Q: What does r²SCAN give for Ga4NiHo (space group Cmcm) (remark: 4f moments left out)?
A: The magnetic moment is 0.0 μB/atom.

Task: estimate the r²SCAN result for SnNiF6 (space group R-3).
Answer: magnetic moment 0.0 μB/atom

Task: estimate the r²SCAN result for Al2Se3O9 (space group P63/m).
Answer: magnetic moment 0.0 μB/atom

Task: estimate the r²SCAN+rVV10 result for Ga2TeSe4 (space group I4/m).
Answer: magnetic moment 0.0 μB/atom

Q: What does r²SCAN give for Cs3As5O9 (space group P31m)?
A: The magnetic moment is 0.0 μB/atom.

Task: estimate the r²SCAN result for Be3PtTi3Si2 (space group P-62m).
Answer: magnetic moment 0.1 μB/atom

Task: estimate the HSE06+D3 result for KSbS2 (space group Fdd2).
Answer: magnetic moment 0.0 μB/atom

Q: What does GGA-PBEsol give for ScAl2Te4 (space group R-3m)?
A: The magnetic moment is 0.0 μB/atom.

Q: What does r²SCAN+rVV10 give for CrRbCl3 (space group Pm-3m)?
A: The magnetic moment is 0.8 μB/atom.

Task: estimate the r²SCAN+rVV10 result for SnBr2 (space group Pnna).
Answer: magnetic moment 0.0 μB/atom

Q: What does GGA-PBE give for Tl4CeLi (space group P-3m1)?
A: The magnetic moment is 0.0 μB/atom.

Task: estimate the r²SCAN result for Ti3N (space group P6322).
Answer: magnetic moment 0.0 μB/atom

Q: What does r²SCAN give for NiFeAs4 (space group P2/m)?
A: The magnetic moment is 0.0 μB/atom.

Task: estimate the LDA (VWN) result for Sn2Co4VTi (space group P4/nmm) (superlattice with 2/2 periodicity).
Answer: magnetic moment 0.5 μB/atom

Q: What does r²SCAN+rVV10 give for ReNb2CsSe6 (space group P-6)?
A: The magnetic moment is 0.0 μB/atom.

Task: estimate the r²SCAN result for Cu2Sr3O4 (space group Amm2).
Answer: magnetic moment 0.0 μB/atom

Q: What does r²SCAN give for CsTlPdF6 (space group F-43m)?
A: The magnetic moment is 0.0 μB/atom.

Q: What does r²SCAN give for WCsB3O8 (space group P1)?
A: The magnetic moment is 0.0 μB/atom.

Q: What does r²SCAN give for Mg5Pb2Se7 (space group R-3m)?
A: The magnetic moment is 0.0 μB/atom.

Task: estimate the HSE result for ZnCdGeS4 (space group I-4).
Answer: magnetic moment 0.0 μB/atom

Q: What does r²SCAN give for TcCu2O4Cl3 (space group P21)?
A: The magnetic moment is 0.0 μB/atom.

Task: estimate the r²SCAN+rVV10 result for TlPtZrLi (space group F-43m).
Answer: magnetic moment 0.0 μB/atom

Task: estimate the r²SCAN result for TlAuS2 (space group P21/c).
Answer: magnetic moment 0.0 μB/atom

Q: What does r²SCAN+U give for CoPtRh2O6 (space group R3) (remark: the magnetic order is undecided)?
A: The magnetic moment is 0.0 μB/atom.